sodium yttrium tungsten oxide (Na<sub>5</sub>YW<sub>4</sub>O<sub>16</sub>) [I4<sub>1</sub>/a] by DFT-r2SCAN -> mean Bader atomic volume of sodium 8.8 Å³, mean Bader atomic volume of yttrium 12.0 Å³, mean Bader atomic volume of tungsten 10.6 Å³, mean Bader atomic volume of oxygen 16.6 Å³
Cs3CeF6 [Fm-3m] by r2SCAN+U -> mean Bader atomic volume of cesium 39.8 Å³, mean Bader atomic volume of cerium 18.1 Å³, mean Bader atomic volume of fluorine 20.3 Å³
cesium calcium plutonium chloride (Cs<sub>4</sub>Ca<sub>3</sub>PuCl<sub>12</sub>) [Im-3m] by r2SCAN+U -> mean Bader atomic volume of cesium 41.0 Å³, mean Bader atomic volume of calcium 12.9 Å³, mean Bader atomic volume of plutonium 22.9 Å³, mean Bader atomic volume of chlorine 35.6 Å³
ordered Sr<sub>0.5</sub>Ca<sub>0.5</sub>NpO<sub>4</sub> [C2/m] by r2SCAN+U -> mean Bader atomic volume of strontium 15.9 Å³, mean Bader atomic volume of calcium 11.6 Å³, mean Bader atomic volume of neptunium 13.7 Å³, mean Bader atomic volume of oxygen 13.1 Å³
barium platinum germanide (BaPtGe<sub>3</sub>) [I4mm] by DFT-r2SCAN -> mean Bader atomic volume of barium 24.3 Å³, mean Bader atomic volume of platinum 24.6 Å³, mean Bader atomic volume of germanium 19.8 Å³
bismuth sulfide (Bi<sub>8</sub>S<sub>3</sub>) [R-3m] by r2SCAN+rVV10 -> mean Bader atomic volume of bismuth 32.0 Å³, mean Bader atomic volume of sulfur 27.5 Å³
molybdenum cobalt boride (Mo<sub>3</sub>CoB<sub>3</sub>) [Cmcm] by DFT-r2SCAN -> mean Bader atomic volume of molybdenum 12.4 Å³, mean Bader atomic volume of cobalt 10.0 Å³, mean Bader atomic volume of boron 8.0 Å³
ordered Y<sub>2</sub>PSe<sub>0.75</sub>S<sub>0.25</sub> [R-3m] by DFT-r2SCAN -> mean Bader atomic volume of yttrium 15.4 Å³, mean Bader atomic volume of phosphorus 30.4 Å³, mean Bader atomic volume of selenium 31.9 Å³, mean Bader atomic volume of sulfur 29.4 Å³
Ag2V3SbS6 [Amm2] by DFT-r2SCAN -> mean Bader atomic volume of silver 20.6 Å³, mean Bader atomic volume of vanadium 8.9 Å³, mean Bader atomic volume of antimony 27.3 Å³, mean Bader atomic volume of sulfur 19.6 Å³
Rh<sub>7</sub>Bi intermetallic [Fm-3m] by DFT-r2SCAN -> mean Bader atomic volume of rhodium 14.7 Å³, mean Bader atomic volume of bismuth 15.6 Å³
Rh<sub>2</sub>Pt intermetallic [P-3m1] by DFT-r2SCAN -> mean Bader atomic volume of rhodium 13.7 Å³, mean Bader atomic volume of platinum 15.4 Å³
ordered Ba<sub>0.5</sub>Sr<sub>0.5</sub>RhSn [P4mm] by DFT-r2SCAN -> mean Bader atomic volume of barium 31.7 Å³, mean Bader atomic volume of strontium 22.7 Å³, mean Bader atomic volume of rhodium 22.3 Å³, mean Bader atomic volume of tin 33.6 Å³
NaNi2(SeO4)2(OH)·H2O [Cm] by r2SCAN+U -> mean Bader atomic volume of sodium 8.8 Å³, mean Bader atomic volume of nickel 8.9 Å³, mean Bader atomic volume of hydrogen 1.4 Å³, mean Bader atomic volume of selenium 8.1 Å³, mean Bader atomic volume of oxygen 14.2 Å³
RhPd<sub>2</sub>Al<sub>3</sub> intermetallic [P4/mmm] by DFT-r2SCAN -> mean Bader atomic volume of rhodium 22.3 Å³, mean Bader atomic volume of palladium 21.4 Å³, mean Bader atomic volume of aluminum 6.1 Å³
Sc2HfTiN4 [P2/m] by DFT-r2SCAN -> mean Bader atomic volume of scandium 8.7 Å³, mean Bader atomic volume of hafnium 10.5 Å³, mean Bader atomic volume of titanium 8.2 Å³, mean Bader atomic volume of nitrogen 12.8 Å³
Rh<sub>3</sub>Cu<sub>5</sub> intermetallic [Cmmm] by DFT-r2SCAN -> mean Bader atomic volume of rhodium 15.1 Å³, mean Bader atomic volume of copper 11.0 Å³
Cu<sub>3</sub>SiSe<sub>2</sub>S<sub>2</sub> [C2] by DFT-r2SCAN -> mean Bader atomic volume of copper 13.9 Å³, mean Bader atomic volume of silicon 7.8 Å³, mean Bader atomic volume of selenium 27.1 Å³, mean Bader atomic volume of sulfur 23.8 Å³
lanthanum yttrium scandium selenide (La<sub>3</sub>YSc<sub>3</sub>Se<sub>8</sub>) [R-3m] by r2SCAN+rVV10 -> mean Bader atomic volume of lanthanum 22.9 Å³, mean Bader atomic volume of yttrium 15.4 Å³, mean Bader atomic volume of scandium 11.5 Å³, mean Bader atomic volume of selenium 32.4 Å³
PbBiO<sub>5</sub>N [Cm] by r2SCAN+rVV10 -> mean Bader atomic volume of lead 21.8 Å³, mean Bader atomic volume of bismuth 19.8 Å³, mean Bader atomic volume of nitrogen 5.4 Å³, mean Bader atomic volume of oxygen 13.5 Å³
sodium magnesium plutonium sulfide (Na<sub>3</sub>MgPu<sub>2</sub>S<sub>6</sub>) [C2/m] by DFT-r2SCAN -> mean Bader atomic volume of sodium 9.3 Å³, mean Bader atomic volume of magnesium 6.1 Å³, mean Bader atomic volume of plutonium 19.3 Å³, mean Bader atomic volume of sulfur 32.5 Å³
nickel protactinium uranium sulfide (NiPaU<sub>2</sub>S<sub>5</sub>) [Cmc2<sub>1</sub>] by DFT-r2SCAN -> mean Bader atomic volume of nickel 12.2 Å³, mean Bader atomic volume of protactinium 19.8 Å³, mean Bader atomic volume of uranium 20.4 Å³, mean Bader atomic volume of sulfur 22.5 Å³
Ca<sub>4</sub>MgIn<sub>3</sub> intermetallic [R-3m] by DFT-r2SCAN -> mean Bader atomic volume of calcium 16.1 Å³, mean Bader atomic volume of magnesium 28.4 Å³, mean Bader atomic volume of indium 45.6 Å³
SbP<sub>2</sub>O<sub>7</sub> [P2<sub>1</sub>/c] by DFT-r2SCAN -> mean Bader atomic volume of antimony 12.0 Å³, mean Bader atomic volume of phosphorus 2.9 Å³, mean Bader atomic volume of oxygen 16.7 Å³
scandium titanium tin oxide (Sc<sub>2</sub>Ti<sub>2</sub>Sn<sub>2</sub>O) [I4/mmm] by DFT-r2SCAN -> mean Bader atomic volume of scandium 12.4 Å³, mean Bader atomic volume of titanium 12.0 Å³, mean Bader atomic volume of tin 35.4 Å³, mean Bader atomic volume of oxygen 10.8 Å³